First-principles data

r²SCAN predicts that In4 Ni1 Sr1 in No. 63 has a ħω_p (r²SCAN) of 4.95 eV, a 300 K resistivity of 8-nm-wide square nanowires calculated with the r²SCAN functional of 23.5 μΩ cm, a Ziman resistivity ρ$_{e}$-ph at T = 77 K of 3.50 μΩ cm, a r2SCAN phonon-limited TCR at 300 K of 0.344 % per K, a Drude mean free time of electrons at 300 K from the r2SCAN functional of 11.9 fs and a resistivity anisotropy ρ$_{max}$/ρ$_{min}$ (r2SCAN) of 2.44.

r2SCAN+rVV10 predicts that Au1 Cu1 La2 Se4 in No. 28 has a formation energy per atom of -1.5 eV atom⁻¹.

GGA-PBE predicts that a neutral vacant Sb site (Va$_\text{Sb}$) (site 3 of 4) in Al3 Ga1 Sb4 in No. 1 (32-atom host supercell) has a mean radial displacement of the defect's first coordination shell (positive outward) of -0.306 angstrom and a maximum atomic displacement in the host lattice of 0.794 angstrom.

optB86b-vdW predicts that K2SeBr6 in P-3 has a theoretical density of 3.72 g/cc.

r²SCAN predicts that La1 Na1 O4 in No. 88 has a calculated band-gap energy of 3.8 eV.

PET-OMat-S (machine-learned potential) gives HfMoN in P3m1 a formation energy per atom of -0.8 eV atom⁻¹.

r²SCAN predicts that C2 Si1 Zr1 in No. 156 has a lattice constant a of 3.378 angstrom, a c-axis length of 5.410 angstrom, a theoretical density of 4.452 g/cc, a ⟨d$_{NN}$⟩ of 1.954 angstrom, a d$_{min}$(Si–first shell) of 1.852 angstrom and a d$_{max}$ from Si to its first coordination shell of 2.016 angstrom.

GGA-PBE predicts that RbNaLi3Br5 in P21 has a theoretical density of 2.76 g/cc, a decomposition energy (negative if stable) of 30 meV atom⁻¹ and a cohesive energy per atom of 2.94 eV atom⁻¹.